DFT results

Q: What does r2SCAN give for strontium bismuth iodide (SrBiI) in P4/nmm?
A: The minimum principal-axis plasma energy ħω_p,min is 0.37 eV, the flat-surface solar absorptance is 42 %, the negative of the ratio of the real to the imaginary part of the permittivity at 633 nm is 0.49, the optical reflectivity at a wavelength of 633 nm is 68 % and the visible light transmittance of a film 10 nm thick is 86 %.

Task: estimate the r2SCAN+rVV10 result for RbK2Te3 in Cmcm.
Answer: minimum principal-axis plasma energy ħω_p,min 0.37 eV, flat-surface solar absorptance 62 %, negative of the ratio of the real to the imaginary part of the permittivity at 633 nm 3.62, optical reflectivity at a wavelength of 633 nm 39 %, visible light transmittance of a film 10 nm thick 97 % and reflectivity difference ΔR between polarisations at λ = 633 nm 85 points

Q: What does r2SCAN give for the Pd-In-Al compound Pd2InAl in Fm-3m?
A: The minimum principal-axis plasma energy ħω_p,min is 8.24 eV, the flat-surface solar absorptance is 27 %, the negative of the ratio of the real to the imaginary part of the permittivity at 633 nm is 2.93, the optical reflectivity at a wavelength of 633 nm is 79 % and the visible light transmittance of a film 10 nm thick is 65 %.

Q: What does PBEsol give for the K-Ti-Pt compound K3TiPt2 in P-3m1 (wavelength: 633, thickness: 10)?
A: The minimum principal-axis plasma energy ħω_p,min is 2.20 eV, the second-highest principal plasma energy divided by the highest is 1, the optical reflectivity at a wavelength of 633 nm is 46 %, the negative of the ratio of the real to the imaginary part of the permittivity at 633 nm is 0.34, the L* value is 68 and the CIE a* is 1.

Task: estimate the PBEsol result for MgPtAs in F-43m (wavelength: 633, thickness: 10).
Answer: minimum principal-axis plasma energy ħω_p,min 5.83 eV, bandwidth of hyperbolic dispersion 0.00 eV and reflectivity difference ΔR between polarisations at λ = 633 nm 0 points

Task: estimate the r2SCAN+rVV10 result for the Ba-Mg-Bi compound BaMgBi2 in I4/mmm.
Answer: minimum principal-axis plasma energy ħω_p,min 0.24 eV, flat-surface solar absorptance 55 %, negative of the ratio of the real to the imaginary part of the permittivity at 633 nm 0.00 and optical reflectivity at a wavelength of 633 nm 24 %

Task: estimate the r2SCAN result for ZrRu2Zn in Fm-3m.
Answer: minimum principal-axis plasma energy ħω_p,min 4.70 eV, flat-surface solar absorptance 38 %, negative of the ratio of the real to the imaginary part of the permittivity at 633 nm 0.00, optical reflectivity at a wavelength of 633 nm 44 % and T_vis (10 nm film) 30 %

Task: estimate the PBE result for cubic perovskite NbSrO3 in Pm-3m (wavelength: 633, thickness: 10).
Answer: minimum principal-axis plasma energy ħω_p,min 4.71 eV, width of the transparency window above the lowest plasmon 0.52 eV, optical reflectivity at a wavelength of 633 nm 71 %, negative of the ratio of the real to the imaginary part of the permittivity at 633 nm 2.83, L* value 44 and CIE a* 69